Calculated properties

formula	symmetry	theory	remark	result
BaSc2ZnSe5	I4/mcm, tetragonal	PET-MAD-S 1.6 (machine-learned potential)	-	unit-cell volume 834.3 Å³; number of atoms in the cell 36
Ag2GeTeO6	R3	DFT-r2SCAN	-	unit-cell volume (hexagonal axes, 30 atoms) 386.1 Å³
Sr2Ca4SeTe5	C2/m, monoclinic	DFT-PBEsol	-	unit-cell volume 763.5 Å³; number of atoms in the cell 24
K2TiCl6	P-31m, trigonal	r²SCAN+rVV10	-	unit-cell volume (Z = 1) 276.8 Å³
PuSn3	Pm-3m	DFT-r2SCAN	not the ground state	unit-cell volume 102.5 Å³; number of atoms in the cell 4
GaAlP2	P3m1, trigonal	MS2	-	unit-cell volume 81.06 Å³; number of atoms in the cell 4
Sn3Ge5	P-43m, cubic	PET-OMat-S (machine-learned potential)	-	unit-cell volume (8 atoms) 227.8 Å³
Co4NiIr5	P2/c	DFT-r2SCAN	-	unit-cell volume 254.4 Å³; number of atoms in the cell 20